1. AlFeV₂ (I4/mmm): r2SCAN MFA critical temperature T_c 1010 K
2. pyrochlore Eu₂Pb₂O₇: r2SCAN minimum lead–oxygen bond distance d_min 2.16 angstrom, minimum europium–oxygen bond distance d_min 2.33 angstrom
3. film of CrB-type NiB(110) on tetragonal CaMoO₄(001): r²SCAN+rVV10 minimum atom–atom distance between film and substrate 1.95 angstrom, interfacial dipole shift 0.39 eV
4. NaZn₂HP₂O₈ (P1̄), electrons: r²SCAN with spin–orbit coupling thermoelectric power (TEP) at room temperature with doping of 1e+18 per cubic centimetre -407 μV K⁻¹, thermoelectric power (TEP) at room temperature with doping of 1e+19 per cubic centimetre -216 μV K⁻¹, thermoelectric power (TEP) at room temperature with doping of 1e+20 per cubic centimetre -70 μV K⁻¹
5. ZrAl6 (C2/m): r2SCAN atomic volume 17.3 Å3/atom
6. Ir₃Co (P6₃/mmc): r2SCAN ε′(633 nm) -11, imaginary part of the dielectric function at 633 nm 41
7. CoFe₃Np₂ (P6₃/mmc): r²SCAN, from the optical spectrum Drude plasma energy ħω_p 2.83 eV
8. SnNiLa₂ (Pnma): SevenNet-0 (machine-learned potential) (remark: doubtful: it relaxed to a cell whose proportions differ from the given one's by over 8%; without LO-TO splitting) highest optical phonon frequency at Γ 153 1/cm
9. AuSeO₄ (P1̄): r²SCAN+rVV10 highest phonon frequency ω_max 955 1/cm, highest zone-center longitudinal optical phonon frequency 955 1/cm
10. Sc2CoIn (P4/mmm), (110) surface, 8.9 Å film: PBEsol+DMFT largest local d moment surviving at long times in the paramagnet 0.473 μ_B, largest unscreened (instantaneous) d-shell local moment 1.514 μ_B, mass enhancement m*/m 1.251
11. Sn₄HfSc (Amm2): r2SCAN product of resistivity and electron mean free path along the least favourable axis 36.2 ×10⁻¹⁶ Ω m²
12. Co₅Fe₁₂Y₂(213̄1) slab (R3̄m): r2SCAN E_surf 2.19 J m-2
13. Se₂S (C2): r²SCAN+rVV10 and r²SCAN (remark: signs depend on the cell's orientation) piezoelectric coefficient d34 -11.1 pC/N, piezoelectric coefficient d36 6.2 pC/N
14. Al₂BaTe₄ (I4/m): r²SCAN+rVV10 shifted to the HSE06 gap calculated energy difference ΔE (absorption onset minus band gap) 0.56 eV, photon energy at which the direct absorption coefficient reaches 10 μm⁻¹ 3.13 eV, 589 nm absorption coefficient due to k-conserving transitions 0.00 per μm, ideal solar cell efficiency η (thickness L = 0.5 μm, direct absorption) 4.5 %
15. polar orthorhombic ZrO₂, magnesium interstitial: r²SCAN with HSE06 band edges (remark: further charges may be stable) photoluminescence linewidth at room temperature for recombination of a valence-band hole with the defect in charge state +1 0.66 eV
16. Ba₅P₂O₂ (Ima2): r²SCAN+rVV10 DOS effective mass m_d* of the conduction band 0.41 m_0, N_c at room temperature 6.6e+18 per cm³, splitting between the lowest and second-lowest conduction bands 0.21 eV, effective mass of a hole (m*_h) 1.8 m_0, m_dh* 4.7 m_0, 300 K effective density of valence-band states N_V 2.5e+20 per cm³
17. Sn₂In₃Ba₂ (C2/m): r2SCAN reflectance at a wavelength of 450 nm 59 %, reflectance at a wavelength of 550 nm 56 %, reflectance at a wavelength of 633 nm 55 %, reflectance at a wavelength of 650 nm 56 %
18. PtCoFeV (Pmmm): WC (remark: doubtful) density of electronic states g(E) within roughly 0.2 eV on either side of the Fermi level 0.604 states/eV per atom, avg. Fermi velocity v_F 3.194 10⁵ m/s, spin polarization near the Fermi level -50.49 %, maximum atom-resolved spin moment 2.038 μ_B
19. Al₂Y₄O₉ (P2₁/c), native yttrium interstitial: HSE06 (0/-) level relative to the valence band maximum 5.54 eV, (0/-) level's depth below the conduction band minimum 0.58 eV, (-/3-) level relative to the valence band maximum 6.12 eV, (-/3-) level's depth below the conduction band minimum 0.01 eV
20. ThCu₂Ba₂S₅ (C2/m), holes: HSE06 with spin–orbit coupling maximum PF/τ at room temperature 12 ×10¹⁰ W/(m K² s), maximum PF/τ at 600 K 24 ×10¹⁰ W/(m K² s), maximum PF/τ at 900 K 32 ×10¹⁰ W/(m K² s)
21. PdCs₂H₄ (I4/mmm): HSE06 bulk elastic modulus 12 GPa
22. K₃HSe₂O₈ (C2/c): r2SCAN bulk-to-shear modulus ratio 1.92, longitudinal elastic wave velocity (v_l) 3.78 km s⁻¹, transverse speed of sound 2.09 km s⁻¹, v_m 2.33 km s⁻¹, characteristic Debye temperature Θ 279 K, glass limit of κ_lat 0.72 W/m-K
23. WTi3C4 (I4/mmm): r²SCAN+SOC calculated energy gap 0.00 eV
24. LaSeO₃F (P1̄): r2SCAN average phonon frequency of the La atoms 138 1/cm, average phonon frequency of the Se atoms 248 1/cm, average phonon frequency of the O atoms 401 1/cm, average phonon frequency of the F atoms 198 1/cm
25. rhombohedral CuRhO₂(101̄4)/cubic Si(110), fit 2: r²SCAN+rVV10 with HSE06 band edges valence band lineup (CuRhO₂ measured from Si) -0.853 eV, conduction band lineup (CuRhO₂ measured from Si) 0.322 eV
26. ZrCu₂Tl₂Se₄ (C2/m), -1% biaxial strain parallel to (001): PBEsol strain energy 1.292 meV per atom, average in-plane stress (tensile positive) -0.869 GPa
27. CdK₂Te₂ (Ibam): r²SCAN+rVV10 convex hull distance ΔE_hull 0.0 meV per atom, cohesive energy of the solid 2.66 eV atom⁻¹, density 3.96 g/cm3, formation energy with SOC -1.020 eV atom⁻¹
28. LiH₂C₅O₄ (P1̄), at a temperature of 300 K: r2SCAN ρc_v 1.81 MJ/(m³ K)
29. YScIn2O6 (R3): r2SCAN highest longitudinal piezoelectric constant e 0.30 C/m2, longitudinal d_max 1.9 pC/N, maximum shear piezoelectric charge constant 3.9 pC/N, abs(d_h) 1.8 pC/N, maximum longitudinal piezoelectric voltage coefficient 15.7 mV m/N, max. coupling kt² 0.3 %
30. C₈H₅NO₄ (Pna2₁): r²SCAN+rVV10 heat of formation -0.25 eV atom⁻¹
31. MgAgSb (I-4c2), Sr on Ag's site, site 8e at 0.28 0.28 0.25: HSE06 (remark: further charges may be stable) (+/0) level relative to the valence band maximum 0.30 eV, (+/0) level's depth below the conduction band minimum 0.00 eV
32. Tl2CaCoF6 (R-3m): HSE06 calculated energy gap 4.22 eV